First-principles data

K2TlLaBr6 (R3) was studied in r2SCAN+rVV10 shifted to the HSE06 gap, where its long-wavelength index of refraction equals 1.75, its clamped-ion dielectric permittivity ε(∞) equals 3.07, its n(589 nm) equals 1.79, its long-wavelength birefringence equals 0.016, its Δn(589 nm) equals 0.017 and its Abbe number (ν_d) equals 27.
Within r²SCAN, orthorhombic Na₃IrO₄ (Cmmm) (at 300 K) is found to have a v_median of heat carriers along the axis of largest κ of 2.8 km/s and a κ-weighted median phonon lifetime for transport along the most conductive direction of 6.0 ps.
tetragonal LaMnCuC (P4/nmm) was studied in r²SCAN, where its La 5d PDOS at E_F (states/eV/La atom) equals 0.51, its La 4f PDOS at E_F (states/eV/La atom) equals 0.051, its Mn 3d PDOS at E_F (states/eV/Mn atom) equals 0.36, its Cu 3d PDOS at E_F (states/eV/Cu atom) equals 0.028 and its C 2p PDOS at E_F (states/eV/C atom) equals 0.098.
I-42d ZnSnSb2(100) on C2/c Lu2SiO5(10-1) was studied in r2SCAN+rVV10, where its work of separation W_sep equals 0.399 J/m², its d_min (film–substrate) equals 2.03 Å and its interfacial dipole equals 0.202 eV.
D022 TaGa₃ was studied in r²SCAN, where its unscreened plasma frequency equals 2.5 eV, its rms Fermi velocity √⟨v_F²⟩ equals 0.47 ×10⁶ m/s, its electron–phonon coupling-weighted log-average phonon energy ħω_log equals 16 meV, its α²F(ω)/ω-weighted RMS phonon energy equals 18 meV, its λ⟨(ħω)²⟩ equals 54 meV² and its phonon energy at which the cumulative electron-phonon coupling λ(ω) reaches half its total equals 16 meV.
Within r²SCAN, cubic Na₃TeF (Pm-3m) is found to have a shear elastic modulus of 24 GPa and a Young's modulus of elasticity of 57 GPa.
Within r2SCAN shifted to the HSE06 gap, triclinic CaNbO₄ (P-1) is found to have a photon energy at which the direct absorption coefficient reaches 1 μm⁻¹ of 4.75 eV, a calculated absorption onset relative to the band gap of 0.06 eV, a photon energy at which the direct absorption coefficient reaches 10 μm⁻¹ of 4.94 eV, an optical absorption coefficient for vertical transitions at a wavelength of 589 nm of 0.00 per μm and a theoretical maximum power conversion efficiency of a 0.5 μm thick solar cell from direct absorption of 0.0 %.
Y6ScPd3 (Cmc21) was studied in r²SCAN, where its electric field gradient V_zz at Sc equals -2.19 ×10²¹ V/m², its η of the EFG at Sc equals 0.05, its Sc quadrupolar coupling magnitude equals 11.6 MHz and its highest ν_NQR(Sc) equals 2.49 MHz.
Within r²SCAN, rhombohedral Nb₇Rh (R-3m) is found to have an interband ε_2 averaged over 800–2500 nm of 60.
α-manganese(II,III) oxide was studied in r2SCAN+U, where its root mean square atomic displacement (Mn, ∥ c, 298 K) equals 0.080 Å, its root mean square atomic displacement (Mn, ⊥ c, 298 K) equals 0.070 Å, its root mean square atomic displacement (O, ∥ c, 298 K) equals 0.089 Å and its root mean square atomic displacement (O, ⊥ c, 298 K) equals 0.074 Å.
The (10-2) surface of monoclinic silver oxalate (P2₁/c) was studied in r²SCAN, where its specific surface energy equals 0.3 J/m².
Within r2SCAN+U shifted to the HSE06 gap, triclinic Sr₂ZnNi₂(PO₄)₄ (P1) is found to have a calculated absorption onset relative to the band gap of 0.07 eV, a photon energy at which the direct absorption coefficient reaches 10 μm⁻¹ of 1.49 eV, an optical absorption coefficient for vertical transitions at a wavelength of 589 nm of 16 per μm and a theoretical maximum power conversion efficiency of a 0.5 μm thick solar cell from direct absorption of 30.8 %.
Within HSE06, the (01-1) surface of triclinic NaEu(C₂O₄)(SO₃)·3H₂O (P-1) (terminated by half a plane of H over H, from the bulk band edges) is found to have a VBM depth below vacuum of 7.1 eV.
tetragonal Mn₂HfGe₄O₁₂ (P4/nbm) was studied in r2SCAN+U, where its Ge 4p PDOS per atom integrated over occupied states equals 1.0, its DOS-weighted average of E − E_VBM over occupied Ge 4p states equals -5.94 eV, its O 2p PDOS per atom integrated over occupied states equals 5.1 and its DOS-weighted average of E − E_VBM over occupied O 2p states equals -4.21 eV.
Within r²SCAN, tetragonal YZr₄Zn₅ (P4/mmm) is found to have an average Bader charge of Y of 1.41 e, an average Bader charge of Zr of 1.10 e and an average Bader charge of Zn of -1.16 e.
Within r2SCAN+U, BaCo2(PO4)2 (R-3) is found to have an effective valence band density of states (300 K) of 6.9e+20 per cm³, a spacing between the uppermost valence band and the next one of like spin of 0.50 eV and an energy spacing ΔE between the α- and β-spin valence-band tops of 0.35 eV.